compound; symmetry; functional; result
C10H13BiI2O2; C2/c, #15; r2SCAN+rVV10; "electron effective mass mn* (density of states) 9.7 m_0; effective density of states in the conduction band at room temperature 7.6e+20 cm^-3; ΔE to next CB 0.00 eV; mh 2.6 m_0; mh* (DOS) 4.8 m_0; 300 K effective density of valence-band states NV 2.6e+20 cm^-3"
Cu8 Ge1; I4/mmm, #139; r²SCAN; bulk resistivity times mean free path along the axis where the product is largest 9.67 ×10⁻¹⁶ Ω m²